Computed values

[r²SCAN] Au3Sb (space group Pnma), 121Sb Mössbauer spectrum: isomer shift against InSb (Sb) = -2.57 mm/s, quadrupole coupling (Sb) = -1.14 mm/s, field gradient Vzz (Sb) = 2.59 ×10²¹ V/m², field gradient's asymmetry (Sb) = 0.06
[r²SCAN] Ni9V2Sb (space group P4/mmm), 121Sb Mössbauer spectrum: isomer shift against InSb (Sb) = 3.25 mm/s, quadrupole coupling (Sb) = -1.87 mm/s, field gradient Vzz (Sb) = 4.28 ×10²¹ V/m², field gradient's asymmetry (Sb) = 0.00
[r²SCAN] CsSbBrF3 (space group P-1), 121Sb Mössbauer spectrum: isomer shift against InSb (Sb) = -5.58 mm/s, quadrupole coupling (Sb) = 13.84 mm/s, field gradient Vzz (Sb) = -31.6 ×10²¹ V/m², field gradient's asymmetry (Sb) = 0.19
[r²SCAN] Ti3SbN (space group Cmcm), 121Sb Mössbauer spectrum: isomer shift against InSb (Sb) = 1.99 mm/s, quadrupole coupling (Sb) = -4.19 mm/s, field gradient Vzz (Sb) = 9.56 ×10²¹ V/m², field gradient's asymmetry (Sb) = 0.77
[r²SCAN] GaRh2Ta2Sb (space group I-42d), 121Sb Mössbauer spectrum: isomer shift against InSb (Sb) = 2.94 mm/s, quadrupole coupling (Sb) = -0.73 mm/s, field gradient Vzz (Sb) = 1.65 ×10²¹ V/m², field gradient's asymmetry (Sb) = 0.00
[r²SCAN] Bi2Ni4Hf3Sb2 (space group I-42m), 121Sb Mössbauer spectrum: isomer shift against InSb (Sb) = 2.44 mm/s, quadrupole coupling (Sb) = 2.94 mm/s, field gradient Vzz (Sb) = -6.71 ×10²¹ V/m², field gradient's asymmetry (Sb) = 0.32
[r²SCAN] AuPd9Sb2 (space group P4/mmm), 121Sb Mössbauer spectrum: isomer shift against InSb (Sb) = 0.65 mm/s, quadrupole coupling (Sb) = 1.18 mm/s, field gradient Vzz (Sb) = -2.69 ×10²¹ V/m², field gradient's asymmetry (Sb) = 0.00
[r²SCAN] ZrPt5Sb (space group P4/mmm), 121Sb Mössbauer spectrum: isomer shift against InSb (Sb) = 1.85 mm/s, quadrupole coupling (Sb) = 0.39 mm/s, field gradient Vzz (Sb) = -0.89 ×10²¹ V/m², field gradient's asymmetry (Sb) = 0.00